Simulation summary

r2SCAN+U predicts that AlFeLi₂O₄ (C222₁) has a volume of the conventional unit cell (32 atoms) of 352.0 Å³ and a volume per atom of 11.00 Å³.
r²SCAN predicts that Al₄IrNiPtRu (Pmmm) has a volume of the conventional unit cell of 105.0 Å³, a number of formula units Z of 1 and a volume per atom of 13.13 Å³.
PET-OMat-S (machine-learned potential) gives CsMg₄P₃ (P4/mmm) a volume of the conventional unit cell of 205.0 Å³ and a number of formula units Z of 1.
r²SCAN predicts that As₂NiSr (Cmcm) has a volume of the conventional unit cell of 319.7 Å³, a number of atoms in the cell of 16 and a volume per atom of 19.98 Å³.